## Ni1 O4 V1 in C2/m, at 300 kelvin
r2SCAN+U results
single-grain lattice thermal conductivity κ_l (a axis, 100 nm grain): 6.7 W m⁻¹ K⁻¹
b-axis lattice thermal conductivity of a single 100 nm grain: 8.4 W m⁻¹ K⁻¹
intragrain lattice thermal conductivity along c for a grain size of 100 nm: 3.8 W m⁻¹ K⁻¹

## AgCd2GaTe4 in I-42m, at 300 K
r2SCAN+rVV10 results
single-grain lattice thermal conductivity κ_l (a axis, 100 nm grain): 1.2 W m⁻¹ K⁻¹
b-axis lattice thermal conductivity of a single 100 nm grain: 1.2 W m⁻¹ K⁻¹
intragrain lattice thermal conductivity along c for a grain size of 100 nm: 1.1 W m⁻¹ K⁻¹

## Cu1 F6 Y1 in R-3, at 300 kelvin
r²SCAN results
single-grain lattice thermal conductivity κ_l (a axis, 100 nm grain): 1.9 W m⁻¹ K⁻¹
b-axis lattice thermal conductivity of a single 100 nm grain: 1.9 W m⁻¹ K⁻¹
intragrain lattice thermal conductivity along c for a grain size of 100 nm: 2.7 W m⁻¹ K⁻¹

## Cu2 Ga1 Mn1 Se4 in I-4, at 300 kelvin
r²SCAN results
remark: metallic, and in good metals electrons carry most of the heat; the lattice part leaves out scattering by electrons, so may be too high
single-grain lattice thermal conductivity κ_l (a axis, 100 nm grain): 3.6 W m⁻¹ K⁻¹
b-axis lattice thermal conductivity of a single 100 nm grain: 3.6 W m⁻¹ K⁻¹
intragrain lattice thermal conductivity along c for a grain size of 100 nm: 3.5 W m⁻¹ K⁻¹

## In2 O6 Sc1 V1 in R3, at 300 kelvin
r2SCAN+U results
single-grain lattice thermal conductivity κ_l (a axis, 100 nm grain): 4.2 W m⁻¹ K⁻¹
b-axis lattice thermal conductivity of a single 100 nm grain: 4.2 W m⁻¹ K⁻¹
intragrain lattice thermal conductivity along c for a grain size of 100 nm: 4.1 W m⁻¹ K⁻¹

## Ca2 K1 Rb1 Sb2 in P4mm, at 300 kelvin
r2SCAN+rVV10 results
single-grain lattice thermal conductivity κ_l (a axis, 100 nm grain): 1.2 W m⁻¹ K⁻¹
b-axis lattice thermal conductivity of a single 100 nm grain: 1.2 W m⁻¹ K⁻¹
intragrain lattice thermal conductivity along c for a grain size of 100 nm: 0.57 W m⁻¹ K⁻¹

## AgInW2O8 in P2/c, at 300 K
r²SCAN results
single-grain lattice thermal conductivity κ_l (a axis, 100 nm grain): 1.2 W m⁻¹ K⁻¹
b-axis lattice thermal conductivity of a single 100 nm grain: 1.6 W m⁻¹ K⁻¹
intragrain lattice thermal conductivity along c for a grain size of 100 nm: 2.8 W m⁻¹ K⁻¹

## WMoF6 in R-3, at 600 K
r2SCAN+U results
single-grain lattice thermal conductivity κ_l (a axis, 100 nm grain): 2.4 W m⁻¹ K⁻¹
b-axis lattice thermal conductivity of a single 100 nm grain: 2.4 W m⁻¹ K⁻¹
intragrain lattice thermal conductivity along c for a grain size of 100 nm: 3.7 W m⁻¹ K⁻¹

## BaCa2Si3O9 in P-1, at 600 K
r²SCAN results
single-grain lattice thermal conductivity κ_l (a axis, 100 nm grain): 1.5 W m⁻¹ K⁻¹
b-axis lattice thermal conductivity of a single 100 nm grain: 1.3 W m⁻¹ K⁻¹
intragrain lattice thermal conductivity along c for a grain size of 100 nm: 1.3 W m⁻¹ K⁻¹

## Ca1 Li2 O4 Si1 in I-42m, at 300 kelvin
r²SCAN results
single-grain lattice thermal conductivity κ_l (a axis, 100 nm grain): 6.9 W m⁻¹ K⁻¹
b-axis lattice thermal conductivity of a single 100 nm grain: 6.9 W m⁻¹ K⁻¹
intragrain lattice thermal conductivity along c for a grain size of 100 nm: 4.5 W m⁻¹ K⁻¹

## O6 Sb1 Sc1 V1 in C2/c, at 600 kelvin
r2SCAN+U results
single-grain lattice thermal conductivity κ_l (a axis, 100 nm grain): 3.1 W m⁻¹ K⁻¹
b-axis lattice thermal conductivity of a single 100 nm grain: 2.7 W m⁻¹ K⁻¹
intragrain lattice thermal conductivity along c for a grain size of 100 nm: 2.3 W m⁻¹ K⁻¹

## BiGeTe3 in P-31m, at 600 K
r2SCAN+rVV10 results
single-grain lattice thermal conductivity κ_l (a axis, 100 nm grain): 0.97 W m⁻¹ K⁻¹
b-axis lattice thermal conductivity of a single 100 nm grain: 0.97 W m⁻¹ K⁻¹
intragrain lattice thermal conductivity along c for a grain size of 100 nm: 0.33 W m⁻¹ K⁻¹

## Ba1 P3 Pt2 in P2_1/c, at 300 kelvin
r²SCAN results
single-grain lattice thermal conductivity κ_l (a axis, 100 nm grain): 1.8 W m⁻¹ K⁻¹
b-axis lattice thermal conductivity of a single 100 nm grain: 2.1 W m⁻¹ K⁻¹
intragrain lattice thermal conductivity along c for a grain size of 100 nm: 1.2 W m⁻¹ K⁻¹

## O3 Pd1 Se1 in Pnma, at 300 kelvin
r²SCAN results
single-grain lattice thermal conductivity κ_l (a axis, 100 nm grain): 3.5 W m⁻¹ K⁻¹
b-axis lattice thermal conductivity of a single 100 nm grain: 7.8 W m⁻¹ K⁻¹
intragrain lattice thermal conductivity along c for a grain size of 100 nm: 2.1 W m⁻¹ K⁻¹

## Cu1 P3 Si2 in Imm2, at 300 kelvin
r²SCAN results
single-grain lattice thermal conductivity κ_l (a axis, 100 nm grain): 16 W m⁻¹ K⁻¹
b-axis lattice thermal conductivity of a single 100 nm grain: 7.4 W m⁻¹ K⁻¹
intragrain lattice thermal conductivity along c for a grain size of 100 nm: 7.5 W m⁻¹ K⁻¹

## In2 O6 Te1 in Pnnm, at 600 kelvin
r²SCAN results
single-grain lattice thermal conductivity κ_l (a axis, 100 nm grain): 2.5 W m⁻¹ K⁻¹
b-axis lattice thermal conductivity of a single 100 nm grain: 5.2 W m⁻¹ K⁻¹
intragrain lattice thermal conductivity along c for a grain size of 100 nm: 3.9 W m⁻¹ K⁻¹

## Ba1 Se1 Sr1 Te1 in R3m, at 300 kelvin
r2SCAN+rVV10 results
single-grain lattice thermal conductivity κ_l (a axis, 100 nm grain): 3.6 W m⁻¹ K⁻¹
b-axis lattice thermal conductivity of a single 100 nm grain: 3.6 W m⁻¹ K⁻¹
intragrain lattice thermal conductivity along c for a grain size of 100 nm: 3.9 W m⁻¹ K⁻¹

## Ba2GeTe2S2 in P21/m, at 600 K
r2SCAN+rVV10 results
single-grain lattice thermal conductivity κ_l (a axis, 100 nm grain): 0.47 W m⁻¹ K⁻¹
b-axis lattice thermal conductivity of a single 100 nm grain: 0.66 W m⁻¹ K⁻¹
intragrain lattice thermal conductivity along c for a grain size of 100 nm: 0.51 W m⁻¹ K⁻¹

## Al1 Ga1 Ni1 O4 in Imma, at 300 kelvin
r2SCAN+U results
single-grain lattice thermal conductivity κ_l (a axis, 100 nm grain): 15 W m⁻¹ K⁻¹
b-axis lattice thermal conductivity of a single 100 nm grain: 18 W m⁻¹ K⁻¹
intragrain lattice thermal conductivity along c for a grain size of 100 nm: 15 W m⁻¹ K⁻¹

## TaO2 in I41/a, at 300 K
r²SCAN results
single-grain lattice thermal conductivity κ_l (a axis, 100 nm grain): 4.1 W m⁻¹ K⁻¹
b-axis lattice thermal conductivity of a single 100 nm grain: 4.1 W m⁻¹ K⁻¹
intragrain lattice thermal conductivity along c for a grain size of 100 nm: 5.2 W m⁻¹ K⁻¹

## K1 O2 Sc1 in R-3m, at 600 kelvin
r²SCAN results
single-grain lattice thermal conductivity κ_l (a axis, 100 nm grain): 4.6 W m⁻¹ K⁻¹
b-axis lattice thermal conductivity of a single 100 nm grain: 4.6 W m⁻¹ K⁻¹
intragrain lattice thermal conductivity along c for a grain size of 100 nm: 2.6 W m⁻¹ K⁻¹

## Ag1 In1 Sn1 Te4 in I-4, at 600 kelvin
r2SCAN+rVV10 results
single-grain lattice thermal conductivity κ_l (a axis, 100 nm grain): 0.73 W m⁻¹ K⁻¹
b-axis lattice thermal conductivity of a single 100 nm grain: 0.73 W m⁻¹ K⁻¹
intragrain lattice thermal conductivity along c for a grain size of 100 nm: 0.66 W m⁻¹ K⁻¹

## Mg1 P2 Zn2 in P-3m1, at 300 kelvin
r²SCAN results
single-grain lattice thermal conductivity κ_l (a axis, 100 nm grain): 2.8 W m⁻¹ K⁻¹
b-axis lattice thermal conductivity of a single 100 nm grain: 2.8 W m⁻¹ K⁻¹
intragrain lattice thermal conductivity along c for a grain size of 100 nm: 1.8 W m⁻¹ K⁻¹

## Ni2 O6 Sb1 Y1 in R3, at 300 kelvin
r2SCAN+U results
single-grain lattice thermal conductivity κ_l (a axis, 100 nm grain): 5.0 W m⁻¹ K⁻¹
b-axis lattice thermal conductivity of a single 100 nm grain: 5.0 W m⁻¹ K⁻¹
intragrain lattice thermal conductivity along c for a grain size of 100 nm: 4.9 W m⁻¹ K⁻¹